Simulation summary

PBEsol+U run on Sr2YbMoO6 [P2_1/c, No. 14] finished: highest polar longitudinal frequency = 695 cm-1
r2SCAN run on BaAl2O(BO3)2 [R32, No. 155] finished: highest polar longitudinal frequency = 1407 cm-1
r2SCAN and r2SCAN+rVV10 run on In2TeSe2 [I4_1md, No. 109] finished: highest polar longitudinal frequency = 239 cm-1
r2SCAN run on LiY3Si2O8F2 [C2/c, No. 15] finished: highest polar longitudinal frequency = 1026 cm-1
r2SCAN+U+rVV10 and HSE06 run on molysite (iron trichloride) finished: highest polar longitudinal frequency = 346 cm-1
r2SCAN+U and HSE06 run on AgFeSi2O6 [C2/c, No. 15] finished: highest polar longitudinal frequency = 1121 cm-1
r2SCAN run on MgZn7O8 [Cm, No. 8] finished: highest polar longitudinal frequency = 604 cm-1
r2SCAN and HSE06 run on FeTh2S5 [C2/c] finished: highest polar longitudinal frequency = 353 cm-1
r2SCAN run on SrCaSi2P4 [I-4] finished: highest polar longitudinal frequency = 534 cm-1
r2SCAN and HSE06 run on CaYO2(O2) [Cm, No. 8] finished: highest polar longitudinal frequency = 1199 cm-1
r2SCAN and r2SCAN+rVV10 run on K2AuSb [Cmcm, No. 63] finished: highest polar longitudinal frequency = 191 cm-1
r2SCAN run on BaLu2O4 [Fd-3m, No. 227] finished: highest polar longitudinal frequency = 541 cm-1
r2SCAN run on Tm(SeO3)F [P2_1/c, No. 14] finished: highest polar longitudinal frequency = 876 cm-1
r2SCAN run on Ca2ZnMoN4 [Pmn2_1, No. 31] finished: highest polar longitudinal frequency = 900 cm-1
r2SCAN run on HoAgSe2 [P2_12_12_1, No. 19] finished: highest polar longitudinal frequency = 208 cm-1
r2SCAN+U and HSE06 run on La3Mo2O10 [P1, No. 1] finished: highest polar longitudinal frequency = 856 cm-1
r2SCAN and r2SCAN+rVV10 run on RbBa4Sb3O [I4/mcm] finished: highest polar longitudinal frequency = 325 cm-1
r2SCAN and r2SCAN+rVV10 run on lead bromide chloride [Pnma, No. 62] finished: highest polar longitudinal frequency = 210 cm-1
r2SCAN run on HoVO4 [I41/amd] finished: highest polar longitudinal frequency = 972 cm-1
r2SCAN run on CdZnS2 [I-42d, No. 122] finished: highest polar longitudinal frequency = 331 cm-1
r2SCAN run on barium monofluorophosphate [P2_1/c, No. 14] finished: highest polar longitudinal frequency = 1220 cm-1
r2SCAN run on Ca4N2Se [Cmcm, No. 63] finished: highest polar longitudinal frequency = 530 cm-1
r2SCAN and r2SCAN+rVV10 run on Cs2Te3 [Cmc2_1, No. 36] finished: highest polar longitudinal frequency = 167 cm-1
r2SCAN run on Y4Ti3O12 [P-1, No. 2] finished: highest polar longitudinal frequency = 836 cm-1